DFT results

DFT (r2SCAN) run on Pt-In compound Pt₇In₃ in No. 12 finished: shortest distance from Pt to its first shell of neighbours = 2.760 Å, longest distance from Pt to its first shell of neighbours = 2.946 Å